DFT results

* tetragonal Sr<sub>2</sub>CaLa (P4mm, tetragonal): r2SCAN meta-GGA hull distance 80 meV/atom, E<sub>coh</sub> per atom 2.33 eV per atom, electronic DOS g(E<sub>F</sub>) 0.77 per eV per atom, bare electronic specific heat coefficient γ 7.28 mJ/(mol K²), mass density 3.04 g cm⁻³
* monoclinic VSnPt<sub>2</sub>Se<sub>8</sub> (C2/m, monoclinic), 2D sheet, layer count 2: PBEsol+DMFT electronic specific-heat coefficient γ 54.73 mJ/(mol K²)